According to GFN1-xTB (tight binding), GaB3N3As (P3m1) has a volume of 9.4 Å³ per atom.

According to r²SCAN with HSE06 band edges, the Lu/O-terminated diamond(111) interface (remark: this method failed its lab check) has an electron barrier of 3.78 eV and a hole barrier of 1.52 eV.

According to r²SCAN, orthorhombic intermetallic RaSr3Pb2 (Pmc21, no. 26) has an electrons per atom (filled shells, Pb 6s) of 1.8, a band centre from the valence band top (filled shells, Pb 6s) of -7.79 eV, an electrons per atom (filled shells, Pb 6p) of 4.4 and a band centre from the valence band top (filled shells, Pb 6p) of -0.91 eV.

According to r²SCAN+rVV10 shifted to the HSE06 gap, monoclinic barium antimonide Ba2Sb3 (P21/c, no. 14) has a refractive index at long wavelengths of 3.92, an electronic permittivity of 15.3, a refractive index at 589 nm of 3.61, a birefringence at long wavelengths of 0.404, a birefringence at 589 nm of 0.554 and an onset of direct absorption at 1 per μm of 0.93 eV.

At the r²SCAN level, LaAgSn2 (P4/nmm) shows a permittivity at 633 nm (ε1) of -3.4 and a permittivity at 633 nm (ε2) of 12.

According to HSE06, monoclinic UO2(H2AsO4)2·H2O (C2/c, no. 15) has a computed band gap of 4.82 eV.

According to HSE06, with r²SCAN's spin-orbit correction, tetragonal NaBaTeF (P4/nmm, no. 129) has a computed band gap in the photodiode of 3.30 eV.

According to HSE06 with spin–orbit coupling, p-type transport in monoclinic Au2TeS (Cm, no. 8) has a Seebeck coefficient at 300 K (doping 1e+18 per cm³) of -18 μV/K, a Seebeck coefficient at 300 K (doping 1e+19 per cm³) of -3 μV/K, a Seebeck coefficient at 300 K (doping 1e+20 per cm³) of 89 μV/K and a Seebeck coefficient at 300 K (doping 1e+21 per cm³) of 33 μV/K.

According to r²SCAN, tetragonal intermetallic AgGa8Al5 (I-4, no. 82) has an electrons per atom (filled shells, Al 3p) of 1.9 and a band centre from the Fermi level (filled shells, Al 3p) of -4.55 eV.

At the HSE06 level, F replacing Se (FSe) in tetragonal magnesium cadmium zinc selenide MgCdZn2Se4 (I-42m, no. 121) shows a transition level above valence band (+1/-1) of 2.14 eV and a transition level below conduction band (+1/-1) of 0.29 eV.

According to r²SCAN, hexagonal intermetallic Hf6RuBi2 (P-62m, no. 189) has a shear modulus of 57.5 GPa, a Young's modulus of 149 GPa, a Poisson ratio of 0.30, a density of 13.4 g/cm³, a hydrostatic bulk modulus of 122 GPa and a universal anisotropy index of 0.39.

According to BEEF-vdW, tetragonal intermetallic WGa (I41/amd, no. 141) (remark: doubtful: it includes the strain energy of another functional's geometry) has a formation energy of 0.52 eV per atom.

According to WC, tetragonal NbTiPd2Cu2Al2 (P-4m2, no. 115) has a density of states within about 0.2 eV of the Fermi level of 0.333 states/eV per atom.

According to rVV10, rhombohedral bismuth indium sulfide Bi3InS6 (R3m, no. 160) has a formation energy of -0.53 eV per atom.

At the r²SCAN with HSE06's shift level, amorphous Ta51Te49 oxide (remark: a learned potential made the glass) shows a computed Tauc gap of 3.906 eV and a refractive index at 633 nm of 2.148.

At the r²SCAN+rVV10 level, non-crystalline Al2O3-SiO2-P2O5 (molar ratio 37.1:48.5:14.4) (remark: a learned potential made the glass; this method failed its lab check; its conductivities tend to be low) shows a Allen-Feldman thermal conductivity (600 K) of 1.16 W/(m K).

According to r²SCAN, BaCdPt (P4/nmm) has an elastic constant C44 of 24.08 GPa, a Poisson's ratio (Hill average) of 0.329, a longitudinal speed of sound in a polycrystal of 2.825 km/s, a transverse speed of sound in a polycrystal of 1.427 km/s and an elastic Debye temperature of 158.1 K.

According to r²SCAN+rVV10, rhombohedral HgInPSe (R3m, no. 160) has an electrons per atom (filled shells, Hg 5d) of 9.9, a band centre from the valence band top (filled shells, Hg 5d) of -6.74 eV, an electrons per atom (filled shells, In 5s) of 1.0, a band centre from the valence band top (filled shells, In 5s) of -6.21 eV, an electrons per atom (filled shells, In 5p) of 1.6 and an electrons per atom (filled shells, P 3p) of 3.9.

At the r²SCAN+U level, triclinic sodium copper zirconium fluoride NaCuZr2F11 (P-1, no. 2) shows a net magnetic moment of 0.07 μB per atom.

According to r²SCAN, orthorhombic lutetium copper oxide Lu2Cu2O5 (Pna21, no. 33) has a computed band gap of 1.47 eV.

At the HSE06 level, neutral Li in an interstitial position (Li_i) in rhombohedral LaOH (R-3m, no. 166) (pure-element reservoirs, 24-atom supercell) (remark: doubtful: it includes the strain energy of another functional's geometry) shows a formation energy of 0.98 eV.

At the r²SCAN level, orthorhombic dicalcium germanide (T/K = 600) shows a lattice thermal conductivity (a) of 0.98 W/(m K), a lattice thermal conductivity (b) of 1.1 W/(m K) and a lattice thermal conductivity (c) of 0.98 W/(m K).

According to r²SCAN, Sc2MgHf (P4/mmm) has a quadrupole coupling size (Mg) of 1.54 MHz, a highest NQR line (Mg) of 0.462 MHz, a field gradient Vzz (Hf) of 10.8 ×10²¹ V/m², a field gradient's asymmetry (Hf) of 0.00, a quadrupole coupling size (Hf) of 879 MHz and a highest NQR line (Hf) of 188 MHz.

According to GLLB-SC, tetragonal barium molybdate (BaMoO4) (I41/a, no. 88) (under 16 GPa) has a hole mass (harmonic mean over directions) of 2.655 m_e.

According to r²SCAN, cubic molybdenum iron germanide MoFeGe (111) (F-43m, no. 216) (spin-unpolarized) has a surface energy of 2.52 J/m².

At the r²SCAN+rVV10 level, monoclinic CsCrP2Se3S4 (C2, no. 5) shows a mean Bader charge (Cs) of 0.84 e, a mean Bader charge (Cr) of 1.37 e, a mean Bader charge (P) of 1.13 e, a mean Bader charge (Se) of -0.41 e and a mean Bader charge (S) of -0.81 e.

At the r²SCAN level, tetragonal calcium tin germanide Ca2SnGe2 (P4/mbm, no. 127) shows a computed band gap of 0.00 eV.

According to r²SCAN shifted to the HSE06 gap, CrVO4-type indium(III) phosphate has a refractive index at 589 nm (along a) of 1.74, a refractive index at 589 nm (along b) of 1.71 and a refractive index at 589 nm (along c) of 1.74. Measurements on it find a refractive index of 1.618 (orthorhombic, middle principal value).

According to HSE06+BSE, SrCaOsH6 (F-43m) has a refractive index at 589 nm with excitons of 2.204.

According to r²SCAN, monoclinic CdTcO4I (C2/m, no. 12) has an electrons per atom (filled shells, Cd 4d) of 9.9, a band centre from the valence band top (filled shells, Cd 4d) of -7.77 eV, an electrons per atom (filled shells, Tc 4d) of 4.2, a band centre from the valence band top (filled shells, Tc 4d) of -6.27 eV, an electrons per atom (filled shells, O 2p) of 4.7 and a band centre from the valence band top (filled shells, O 2p) of -4.03 eV.

According to r²SCAN, orthorhombic intermetallic La2AlSn (Amm2, no. 38) has a bulk modulus of 55 GPa.

At the r²SCAN level, monoclinic manganese arsenide Mn3As2 (010) (C2/m, no. 12) (terminated by Mn3As2 over Mn3As2) shows a tensile surface stress averaged over directions of 0.3 N/m.